Calculated properties

Se1 Te1 W1 in Pnnm, #58 by rev-vdW-DF2 -> unit-cell volume 277.2 Å³, number of atoms in the cell 12
C1 Hf1 N1 Nb1 in R3m, #160 by SevenNet-l3i5 (machine-learned potential) -> volume of the conventional unit cell (hexagonal axes, 12 atoms) 140.0 Å³, volume per atom 11.67 Å³
Co4 Fe1 in I4/m, #87 by r²SCAN -> unit cell volume (Z = 2) 111.4 Å³, volume per atom 11.14 Å³
vanadium pentoxide in C2/m, #12 by GGA-PBEsol -> unit cell volume (14 atoms) 197.2 Å³